formula & symmetry & system & method & remark & result \\
\hline
BaZn2P2 & Fmmm & - & r²SCAN+SOC & - & theoretical band gap Eg 0.00 eV \\
chalcopyrite silver aluminum sulfide & - & (001) plane strained biaxially by -1.2% & PBEsol & - & energy difference ΔE with respect to the unstrained lattice 1.298 meV atom⁻¹; mean in-plane stress (negative in compression) -0.822 GPa \\
Ba2ScHfO6 & Fm-3m & - & HSE06 & - & theoretical band gap Eg 0.00 eV \\
Cs4UO2(CO3)3 & C2/c & - & HSE06 & - & theoretical band gap Eg 4.18 eV \\
ZnGePSb & Cm & - & MACE-MPA-0 (machine-learned potential) & - & atomic volume 25.0 A^3/atom \\
V4C2As3P & Pm & - & BEEF-vdW & - & theoretical band gap Eg 0.00 eV \\
CaInMnF6 & P312 & - & PBEsol & - & min. optical phonon freq. at Γ (imag. as negative) -260.8 1/cm \\
amorphous ZrO2 & - & interstitial Br & HSE06 & this method missed its lab check; a learned potential made the glass & standard deviation over sites of the vertical charge transition level above the VBM, charge 0 to +1 0.59 eV; standard deviation over sites of the vertical charge transition level above the VBM, charge 0 to -1 0.56 eV \\
NaSc(HPO4)2 & Cc & - & HSE06 & - & theoretical band gap Eg 7.11 eV \\
Bi8MgGe7Se20 & Cm & nonmagnetic calculation & r²SCAN+rVV10 & - & atomic volume 26.1 A^3/atom \\
Ca2MgAl & Fm-3m & - & r2SCAN & - & DOS(EF) 0.48 per eV per atom \\
MnNi3Ge2 & P63/mmc & - & PBEsol+DMFT at 600 K with a fixed double counting & - & DMFT magnetic-ion character of the band-edge states (lesser of the two edge values, 0 if there is no gap or a broad band defines it) 0.00 % \\